Simulation summary

Task: estimate the r²SCAN result for PbFCl-type PmOCl.
Answer: electron effective mass m* 0.52 m_e

Q: What does r²SCAN give for ordered YSc0.5Al0.5N2 (C2/m)?
A: The electron effective mass m* is 0.29 m_e.

Q: What does PBEsol give for In3CuCl4 (I-42m)?
A: The electron effective mass m* is 0.75 m_e.

Q: What does r²SCAN+rVV10 give for CsPbYBr6 (P312)?
A: The electron effective mass m* is 2.70 m_e.

Q: What does r²SCAN give for BaTeO4 (Pbcn)?
A: The electron effective mass m* is 0.61 m_e.

Task: estimate the r²SCAN+rVV10 result for Ca6Bi3P (P2_1/c).
Answer: electron effective mass m* 0.19 m_e

Q: What does PBEsol give for Ca2ZrO4 (I4/mmm) (remark: doubtful)?
A: The electron effective mass m* is 0.52 m_e.

Q: What does GLLB-SC give for PbCdTe2 (P3m1)?
A: The electron effective mass m* is 0.35 m_e.

Task: estimate the r²SCAN+rVV10 result for C20H18F8I2N4O2 (P-1).
Answer: electron effective mass m* 8.50 m_e

Task: estimate the r²SCAN result for CaVAsO6 (P-31c).
Answer: electron effective mass m* 1.40 m_e

Task: estimate the vdW-DF-cx result for Sc2In2Al3N7 (Cm).
Answer: electron effective mass m* 0.85 m_e

Q: What does r²SCAN+rVV10 give for BaAg2SnSeS3 (P1)?
A: The electron effective mass m* is 0.30 m_e.

Q: What does rSCAN give for LiICl2 (P6_3/mmc) (1 GPa)?
A: The electron effective mass m* is 0.53 m_e.

Task: estimate the r²SCAN+rVV10 result for KSb2Se4 (P-1).
Answer: electron effective mass m* 0.63 m_e

Q: What does r²SCAN+rVV10 give for C8H4FNO2 (P2_1/c)?
A: The electron effective mass m* is 13.00 m_e.

Experiment gives unstrained CdSe (P63mc) an electron mass of 0.13 m_e (mean value).
Q: What does EV93 give for wurtzite CdSe (P63mc) (+2.25% shear strain between [0001] and [11-20])?
A: The electron effective mass m* is 0.12 m_e.

Task: estimate the PBEsol result for Ba2ScLiO4 (P4/mmm).
Answer: electron effective mass m* 0.52 m_e

Q: What does r²SCAN+rVV10 give for KSnH (P2_1/m)?
A: The electron effective mass m* is 0.17 m_e.

Task: estimate the r²SCAN result for La2AcGaN4 (Cmcm).
Answer: electron effective mass m* 0.43 m_e

Task: estimate the r²SCAN result for CeGdO2Te (I4mm).
Answer: electron effective mass m* 3.70 m_e

Q: What does r²SCAN give for Ca3Al2N4 (P2_12_12_1)?
A: The electron effective mass m* is 0.40 m_e.

Task: estimate the r²SCAN+rVV10 result for CHCl3 (Pnma).
Answer: electron effective mass m* 1.50 m_e

Q: What does r²SCAN+rVV10 give for ordered SnI0.5Cl1.5 (C2/m)?
A: The electron effective mass m* is 0.58 m_e.

Q: What does HSE06 give for Ba2AgCuTe2F2 (P-4m2)?
A: The electron effective mass m* is 0.32 m_e.